{"formula": "Ga3Al3As2Sb4", "sg": "C222", "xc": "LDA", "unit-cell volume [Å³]": 624.8, "number of formula units Z": 2, "volume per atom [Å³]": 26.03}
{"formula": "PtRhCo2V2", "sg": "Pm", "xc": "r2SCAN", "unit-cell volume (Z = 1) [Å³]": 74.82, "volume per atom [Å³]": 12.47}
{"formula": "Sn4TeSe7", "sg": "R3m", "xc": "r2SCAN+rVV10", "unit-cell volume (hexagonal axes, 36 atoms) [Å³]": 994.7, "volume per atom [Å³]": 27.63}
{"formula": "InMg2SbSe2", "sg": "Imm2", "xc": "r2SCAN", "unit-cell volume (Z = 2) [Å³]": 355.2}
{"formula": "Nb3Sb2", "sg": "I4/mmm", "xc": "r2SCAN", "unit-cell volume (Z = 2) [Å³]": 209.5}
{"formula": "TiRu2NiAl2", "sg": "Cmmm", "xc": "PET-OMat-S (machine-learned potential)", "unit-cell volume (Z = 2) [Å³]": 161.5, "volume per atom [Å³]": 13.45}
{"formula": "CuSc3Mg2", "sg": "P4/mmm", "xc": "r2SCAN", "unit-cell volume (Z = 1) [Å³]": 127.9, "volume per atom [Å³]": 21.32}
{"formula": "FeCuNa4F8", "sg": "I4/mcm", "xc": "PBE+U", "unit-cell volume (56 atoms) [Å³]": 788.5}